At the r²SCAN level, W2Rh (I4/mmm) shows a unit cell volume (6 atoms) of 90.72 Å³.
According to PET-OMat-S (machine-learned potential), Y2Mn3CoGa4 (P-4m2, #115) (remark: not the ground state) has a unit-cell volume (10 atoms) of 170.2 Å³.
According to r²SCAN, LaHO2 (P21/m, #11) has a unit cell volume of 107.0 Å³ and a number of formula units Z of 2.
According to r2SCANh, chalcopyrite AuInTe2 has a unit cell volume (16 atoms) of 529.2 Å³.
According to r²SCAN, Ni4As3Te2 (R3m, #160) has a volume of the conventional unit cell (hexagonal axes) of 478.4 Å³ and a number of atoms in the cell of 27.
According to r²SCAN, CuFeIO6 (Pc, #7) has a unit cell volume of 193.9 Å³ and a number of formula units Z of 2.
According to r²SCAN, Mg2MnPI3 (Pmm2, #25) has a unit cell volume of 467.6 Å³, a number of atoms in the cell of 14 and a volume per atom of 33.40 Å³.
At the r²SCAN level, Zr4Pd2In5 (P2/m, #10) shows a unit cell volume of 232.1 Å³, a number of formula units Z of 1 and a volume per atom of 21.10 Å³.
At the r²SCAN level, celestine (strontium sulfate) (Pnma, #62) shows a volume of the conventional unit cell of 308.2 Å³, a number of formula units Z of 4 and a volume per atom of 12.84 Å³.
According to PBEsol, Cu2HgSiSe2Te2 (Ama2, #40) has a volume of the unit cell (32 atoms) of 793.0 Å³.
According to PBE, ScAg2Cd (Fm-3m, #225) has a volume of the unit cell of 311.6 Å³ and a number of formula units Z of 4.
At the r²SCAN level, Ti3NbAl2 (P-3m1, #164) shows a cell volume V of 99.36 Å³ and a number of atoms in the cell of 6.
According to PBE, SrAl2Si2 (P-3m1, #164) has a cell volume (5 atoms) of 113.6 Å³.
At the MACE-MPA-0+D3(BJ) (machine-learned potential) level, Ga4P3As (Amm2, #38) shows a unit cell volume of 333.8 Å³, a number of atoms in the cell of 16 and a volume per atom of 20.86 Å³.
At the HSE06+D3(BJ) level, Se4O9 (R-3, #148) shows a volume of the unit cell (hexagonal axes, 78 atoms) of 954.1 Å³.
At the PBEsol level, In3GaAs4 (Pmm2, #25) shows a unit cell volume of 214.0 Å³ and a number of formula units Z of 1.
According to r²SCAN, Ti5Co8Rh2In5 (R-3m) has a cell volume (hexagonal axes) of 870.6 Å³ and a number of atoms in the cell of 60.
At the revPBE level, beta-brass (CuZn) (Pm-3m) shows a unit-cell volume (2 atoms) of 26.74 Å³.
At the SevenNet-0 (machine-learned potential) level, Ti2MnOs (Fm-3m) shows a conventional cell volume (Z = 4) of 226.2 Å³ and a volume per atom of 14.14 Å³.
At the r2SCAN+rVV10 level, CsCuZrTe3 (Cmcm, #63) shows a volume of the unit cell of 765.6 Å³, a number of formula units Z of 4 and a volume per atom of 31.90 Å³.
According to PBEsol, Cr3Si-type V3Ni has a cell volume of 98.00 Å³ and a number of formula units Z of 2.
At the LDA level, CuScI3Br (Cm) shows a volume of the unit cell (12 atoms) of 358.0 Å³ and a volume per atom of 29.83 Å³.
At the r2SCAN+rVV10 level, Sn2SbTe (R-3m, #166) shows a cell volume V (hexagonal axes, Z = 3) of 356.4 Å³.
At the PBE+U level, Rb2Mn3PdO6 (R3m, #160) shows a volume of the unit cell (hexagonal axes, Z = 3) of 672.5 Å³ and a volume per atom of 18.68 Å³.
At the r2SCAN+rVV10 level, CrRuO5 (P1) shows a cell volume V (Z = 8) of 779.5 Å³.
At the HSE06 level, Mg2ScPd3 (P4/mmm) shows a unit cell volume (6 atoms) of 99.69 Å³.
According to HSE06+D3, TaOI2 (C2/m) has a unit cell volume (Z = 4) of 409.3 Å³ and a volume per atom of 25.58 Å³.
At the HISS level, Cr12Sn3Si (Fm-3, #202) shows a unit-cell volume of 794.9 Å³ and a number of formula units Z of 4.
At the PBEsol level, InSc3O6 (Cm, #8) shows a unit cell volume of 245.7 Å³ and a number of atoms in the cell of 20.
According to PBEsol, HgZn2CdSSe3 (Cm, #8) has a unit cell volume (16 atoms) of 389.4 Å³.
At the r²SCAN level, Ga2Al2Te3Se3 (P1, #1) shows a conventional cell volume of 284.5 Å³, a number of formula units Z of 1 and a volume per atom of 28.45 Å³.
According to r²SCAN, Be2BPN4 (Pc, #7) has a unit cell volume (16 atoms) of 116.0 Å³ and a volume per atom of 7.250 Å³.